DFT results

Q: What does r²SCAN give for the silver interstitial in Ca₂Ti₃O₈ (space group C2/m, #12)?
A: The lattice volume expansion due to a single silver interstitial is 12.7 Å³ and the total magnetic moment of the cell with one extra Ag atom relative to the pristine cell is 0.00 μB.